Calculated properties

## LaAsS (space group P2₁/m, #11)
r²SCAN+D4 results
zero-field NQR frequency ν_NQR of ⁷⁵As: 115.6 MHz